DFT results

AgCd3Sc4 in P4/mmm, neutral Sc vacancy by r²SCAN -> change in total cell magnetization due to one vacancy 0.00 μB
U2RhC2 in I4/mmm, (001) surface, 12.3 Å film by optB86b-vdW -> total magnetic moment per atom 0.39 μ_B/atom